Computed values

crystal, space group, functional, remark, result
alpha-Mg₃Sb₂, -, r²SCANh, -, volume of the unit cell 130.5 Å³; number of formula units Z 1
SnCoMn₂, #216, PBEsol, doubtful, unit cell volume (16 atoms) 207.2 Å³
ZrZn₂Cu₄GeS₈, #38, PBEsol, -, volume of the unit cell (32 atoms) 604.2 Å³; volume per atom 18.88 Å³
Zr2TcTl, P4/mmm, r2SCAN, -, volume of the conventional unit cell 81.20 Å³; number of atoms in the cell 4
Sr₂H₂ClBr, #99, PBEsol, -, conventional cell volume 119.7 Å³; number of atoms in the cell 6
Sr3PbO4, Pm-3m, SCAN, -, volume of the conventional unit cell 138.0 Å³; number of formula units Z 1
Rb3Li2I5, Immm, HISS, -, conventional cell volume 770.5 Å³; number of atoms in the cell 20; volume per atom 38.52 Å³
Cu₄PdU, #216, PBEsol, -, unit-cell volume (Z = 4) 333.0 Å³